| crystal | symmetry | method | H2 mass uptake (step 1) [%] |
|---|---|---|---|
| Zr8Ru3Zn | P4/mmm | DFT (r2SCAN) | 0.37 |